Computed values

Formula; Space group; Theory; Result
Ir2 Mn1 Te6; C2/m, no. 12; r²SCAN; "resistivity–mean free path product along the worst axis 38.6 ×10⁻¹⁶ Ω m²; transport spin polarization 0.0 %"
Sb1 Se3 Te1; P21/m, no. 11; r2SCAN+rVV10; resistivity–mean free path product along the worst axis 113 ×10⁻¹⁶ Ω m²
Br3 Cu2 Se1; C2/m, no. 12; r2SCAN+rVV10; "resistivity–mean free path product along the worst axis 454 ×10⁻¹⁶ Ω m²; transport spin polarization -30 %"
Co1 O6 Sc1 Sr2; C2/m, no. 12; r2SCAN+U; "resistivity–mean free path product along the worst axis 59.7 ×10⁻¹⁶ Ω m²; transport spin polarization -100 %"
ordered CaGa0.5Al3.5; P4mm, no. 99; r²SCAN; resistivity–mean free path product along the worst axis 41.9 ×10⁻¹⁶ Ω m²
Ag1 Pd1 Pt1 Zn1; P4mm, no. 99; r²SCAN; resistivity–mean free path product along the worst axis 10.3 ×10⁻¹⁶ Ω m²
Pt3 Rh3 Sc2; Pmmm, no. 47; r²SCAN; resistivity–mean free path product along the worst axis 9.35 ×10⁻¹⁶ Ω m²
Al3 V4; I4/mmm, no. 139; r²SCAN; resistivity–mean free path product along the worst axis 64.4 ×10⁻¹⁶ Ω m²
Sr2Pd12Ge7; P-6; r²SCAN; resistivity–mean free path product along the worst axis 29.2 ×10⁻¹⁶ Ω m²
Fe1 Mo1 Ni2; I4/mmm, no. 139; r²SCAN; "resistivity–mean free path product along the worst axis 11.7 ×10⁻¹⁶ Ω m²; transport spin polarization -33 %"
Al3 Ti2 V4; C2/m, no. 12; r²SCAN; resistivity–mean free path product along the worst axis 62.3 ×10⁻¹⁶ Ω m²
Ag1 Pt9 Ta2; P4/mmm, no. 123; r²SCAN; resistivity–mean free path product along the worst axis 26.6 ×10⁻¹⁶ Ω m²
Ni2 Sc2 Si3; Cmcm, no. 63; r²SCAN; resistivity–mean free path product along the worst axis 41.5 ×10⁻¹⁶ Ω m²
Rh3 Si2 Sr1; Imma, no. 74; r²SCAN; resistivity–mean free path product along the worst axis 51.9 ×10⁻¹⁶ Ω m²
C1 Ca1 Ni3 Zn1; P6/mmm, no. 191; r²SCAN; resistivity–mean free path product along the worst axis 29.7 ×10⁻¹⁶ Ω m²
La3Mg2Ag3; P63/mcm; r²SCAN; resistivity–mean free path product along the worst axis 30.3 ×10⁻¹⁶ Ω m²
Pd2 Sb1 Sc1; I4/mmm, no. 139; r²SCAN; resistivity–mean free path product along the worst axis 57.0 ×10⁻¹⁶ Ω m²
La3Pd2Cu9; Immm; r²SCAN; resistivity–mean free path product along the worst axis 28.9 ×10⁻¹⁶ Ω m²
Ca1 Ge2 Zn2; I4/mmm, no. 139; r²SCAN; resistivity–mean free path product along the worst axis 28.0 ×10⁻¹⁶ Ω m²